Computed values

r2SCAN+rVV10 predicts that LaZrGe2 [P21/m] has a conventional cell volume (Z = 2) of 178.8 Å³.

r2SCAN gives MgZnTi₂O₆ [R3] a conventional cell volume (hexagonal axes) of 308.1 Å³ and a number of formula units Z of 3.

r2SCAN+D3(BJ) gives BeCd₃O₄ [I-42m] a conventional cell volume of 208.0 Å³, a number of atoms in the cell of 16 and a volume per atom of 13.00 Å³.

SCAN gives orthorhombic beryllium silicon nitride a conventional cell volume (16 atoms) of 132.8 Å³.

PET-MAD-S 1.6 (machine-learned potential) predicts that BeHgS₂ [P-4m2] has a conventional cell volume (4 atoms) of 78.02 Å³.

PET-OMat-S (machine-learned potential) predicts that LaRuIn₄ [Pmma] has a conventional cell volume of 288.9 Å³, a number of formula units Z of 2 and a volume per atom of 24.08 Å³.

r2SCAN gives Tm6O7Se2 [P-3m1] a conventional cell volume (15 atoms) of 226.3 Å³ and a volume per atom of 15.09 Å³.

r2SCAN+U+rVV10 gives CsCo₂Cl₅ [P31m] a conventional cell volume of 217.2 Å³ and a number of formula units Z of 1.